First-principles data

With r2SCAN, we obtain for tetragonal Ba2CdGa7 (space group P-4m2, No. 115) a reflectance (450 nm) of 60 %, a reflectance (550 nm) of 57 %, a reflectance (633 nm) of 59 % and a reflectance (650 nm) of 58 %.